Calculated properties

formula & space group & system & method & result \\
\hline
monoclinic ordered Hf$_{0.5}$Zr$_{0.5}$Se$_{1.75}$Te$_{0.25}$ & Cm, #8 & external pressure of 1.5 GPa & r2SCAN+D3(BJ) & longest distance from Zr to its first shell of neighbours 2.878 Å; change in volume -4.386 % \\
Y$_{0.5}$Bi$_{0.5}$Al$_{0.75}$Sc$_{0.25}$O$_{3}$/YIn$_{0.75}$Sc$_{0.25}$O$_{3}$ heterojunction on a (001) SrTiO$_{3}$ substrate & - & - & a dielectric-dependent hybrid+SOC & hole barrier from the first layer into the second 0.695 eV; calculated first layer's gap 4.109 eV; calculated second layer's gap 5.513 eV \\
D022 VPd$_{3}$ & - & - & DFT (r2SCAN) & net magnetic moment 0.0 μB per atom \\
Ba2MgSeO6 & Fm-3m & -2.4% biaxial strain in the (001) plane & DFT (r2SCAN) & volume 12 Å³ per atom \\
monoclinic SnNbF$_{6}$ & C2/m, #12 & - & DFT (r2SCAN) & density 3.62 g/cm³ \\
MgRh6SiP3 & P-6m2 & - & DFT (r2SCAN) & shear modulus 70.7 GPa; Young's modulus 192 GPa; Poisson ratio 0.36; density 8.37 g/cm³; hydrostatic bulk modulus 220 GPa; universal anisotropy index 0.51 \\
tetragonal LaMgNiSi$_{2}$ & I$\bar{4}$m2, #119 & - & DFT (r2SCAN) & resistivity times mean free path along worst axis 23.1 ×10⁻¹⁶ Ω m² \\
Ag on a SiGe (100) substrate & - & - & r2SCAN with HSE06 band edges & electron barrier 0.79 eV; hole barrier 0.25 eV \\